Calculated properties

ScKO2 (space group R-3m, no. 166) was studied in DFT-r2SCAN, where its field gradient Vzz (K) equals -6.29 ×10²¹ V/m², its field gradient's asymmetry (K) equals 0.00, its quadrupole coupling size (K) equals 9.17 MHz, its highest NQR line (K) equals 4.58 MHz, its field gradient Vzz (Sc) equals 3.08 ×10²¹ V/m² and its field gradient's asymmetry (Sc) equals 0.00.
Within r²SCAN+rVV10, LaBi2Sb2 (space group Cmcm) is found to have a field gradient Vzz (La) of 5.88 ×10²¹ V/m², a field gradient's asymmetry (La) of 0.62, a quadrupole coupling size (La) of 29.3 MHz and a highest NQR line (La) of 6.02 MHz.
CaRbPS4 (space group P21/m, no. 11) was studied in r²SCAN+rVV10, where its field gradient Vzz (Rb) equals 3.00 ×10²¹ V/m², its field gradient's asymmetry (Rb) equals 0.52, its quadrupole coupling size (Rb) equals 9.68 MHz, its highest NQR line (Rb) equals 5.06 MHz, its field gradient Vzz (Ca) equals 1.67 ×10²¹ V/m² and its field gradient's asymmetry (Ca) equals 0.77.
Al2NiFe (space group P4/mmm, no. 123) was studied in DFT-r2SCAN, where its field gradient Vzz (Fe) equals 2.55 ×10²¹ V/m², its field gradient's asymmetry (Fe) equals 0.00, its field gradient Vzz (Ni) equals -1.78 ×10²¹ V/m², its field gradient's asymmetry (Ni) equals 0.00, its quadrupole coupling size (Ni) equals 6.99 MHz and its highest NQR line (Ni) equals 3.49 MHz.
KNaMnSe3 (space group P-1) was studied in r²SCAN+rVV10, where its field gradient Vzz (K) equals -0.78 ×10²¹ V/m², its field gradient's asymmetry (K) equals 0.11, its quadrupole coupling size (K) equals 1.14 MHz, its highest NQR line (K) equals 0.572 MHz, its field gradient Vzz (Na) equals -0.63 ×10²¹ V/m² and its field gradient's asymmetry (Na) equals 0.82.
Within DFT-r2SCAN, Cu2NbZrGe4 (space group P4mm, no. 99) is found to have a field gradient Vzz (Zr) of 1.11 ×10²¹ V/m², a field gradient's asymmetry (Zr) of 0.00, a quadrupole coupling size (Zr) of 4.71 MHz, a highest NQR line (Zr) of 1.41 MHz, a field gradient Vzz (Nb) of -3.50 ×10²¹ V/m² and a field gradient's asymmetry (Nb) of 0.00.
Within DFT-r2SCAN, CaB2S3O13 (space group P21/m) is found to have a field gradient Vzz (Ca) of 2.26 ×10²¹ V/m², a field gradient's asymmetry (Ca) of 0.41, a quadrupole coupling size (Ca) of 2.23 MHz, a highest NQR line (Ca) of 0.470 MHz, a field gradient Vzz (B) of -0.76 ×10²¹ V/m² and a field gradient's asymmetry (B) of 0.15.
CuBiCsBr5 (space group C2/c, no. 15) was studied in r²SCAN+rVV10, where its field gradient Vzz (Cs) equals 7.65 ×10²¹ V/m², its field gradient's asymmetry (Cs) equals 0.13, its quadrupole coupling size (Cs) equals 0.634 MHz, its highest NQR line (Cs) equals 0.136 MHz, its field gradient Vzz (Bi) equals 16.0 ×10²¹ V/m² and its field gradient's asymmetry (Bi) equals 0.23.
Al2Ga4Sr (space group Immm, no. 71) was studied in DFT-r2SCAN, where its field gradient Vzz (Sr) equals 0.53 ×10²¹ V/m², its field gradient's asymmetry (Sr) equals 0.17, its quadrupole coupling size (Sr) equals 3.91 MHz, its highest NQR line (Sr) equals 0.650 MHz, its field gradient Vzz (Al) equals -3.10 ×10²¹ V/m² and its field gradient's asymmetry (Al) equals 0.64.
Sc12C5N (space group C2/m, no. 12) was studied in DFT-r2SCAN, where its field gradient Vzz (N) equals 0.49 ×10²¹ V/m², its field gradient's asymmetry (N) equals 0.00, its quadrupole coupling size (N) equals 0.240 MHz and its highest NQR line (N) equals 0.180 MHz.
Pt4Sb (space group Imma) was studied in DFT-r2SCAN, where its field gradient Vzz (Sb) equals 10.5 ×10²¹ V/m², its field gradient's asymmetry (Sb) equals 0.01, its quadrupole coupling size (Sb) equals 138 MHz and its highest NQR line (Sb) equals 41.3 MHz.
InSc2Y (space group Immm, no. 71) was studied in DFT-r2SCAN, where its field gradient Vzz (Y) equals -3.63 ×10²¹ V/m², its field gradient's asymmetry (Y) equals 0.78, its field gradient Vzz (Sc) equals 2.13 ×10²¹ V/m², its field gradient's asymmetry (Sc) equals 0.41, its quadrupole coupling size (Sc) equals 11.3 MHz and its highest NQR line (Sc) equals 2.39 MHz.
Within DFT-r2SCAN, InCo5Y5 (space group Cmcm, no. 63) is found to have a field gradient Vzz (In) of 13.6 ×10²¹ V/m², a field gradient's asymmetry (In) of 0.27, a quadrupole coupling size (In) of 255 MHz and a highest NQR line (In) of 42.2 MHz.
Within DFT-r2SCAN, YMn4P2 (space group P42/mnm) is found to have a field gradient Vzz (P) of 0.39 ×10²¹ V/m² and a field gradient's asymmetry (P) of 0.69.
K2CeScTe4 (space group P2/m) was studied in r²SCAN+rVV10, where its field gradient Vzz (Sc) equals 0.46 ×10²¹ V/m², its field gradient's asymmetry (Sc) equals 0.72, its quadrupole coupling size (Sc) equals 2.43 MHz and its highest NQR line (Sc) equals 0.492 MHz.
Rb2Ga2O(PO4)2 (space group P-1) was studied in DFT-r2SCAN, where its field gradient Vzz (Rb) equals 3.96 ×10²¹ V/m², its field gradient's asymmetry (Rb) equals 0.61, its quadrupole coupling size (Rb) equals 12.8 MHz, its highest NQR line (Rb) equals 6.78 MHz, its field gradient Vzz (Ga) equals -5.82 ×10²¹ V/m² and its field gradient's asymmetry (Ga) equals 0.29.